Simulation summary

Ba3TeO6 [P21/c]; DFT-r2SCAN; Pugh ratio (K/G) 3.20; longitudinal speed of sound 4.79 km/s; transverse elastic wave velocity v_t 2.25 km/s; average sound velocity 2.53 km/s; Debye temp. 292 K; theoretical minimum κ_L 0.78 W/m·K
La3AuSiSe7 [P63]; r2SCAN+rVV10; Pugh ratio (K/G) 1.94; longitudinal speed of sound 3.98 km/s; transverse elastic wave velocity v_t 2.20 km/s; average sound velocity 2.45 km/s; Debye temp. 248 K; theoretical minimum κ_L 0.54 W/m·K
DyAgPb [P63mc]; DFT-r2SCAN (remark: metallic, and in good metals electrons carry most of the heat); Pugh ratio (K/G) 1.87; longitudinal speed of sound 3.39 km/s; transverse elastic wave velocity v_t 1.89 km/s; average sound velocity 2.11 km/s; Debye temp. 216 K; theoretical minimum κ_L 0.47 W/m·K
Ba6PN2F3 [C2/m]; r2SCAN+rVV10; Pugh ratio (K/G) 2.60; longitudinal speed of sound 3.51 km/s; transverse elastic wave velocity v_t 1.77 km/s; average sound velocity 1.99 km/s; Debye temp. 204 K; theoretical minimum κ_L 0.47 W/m·K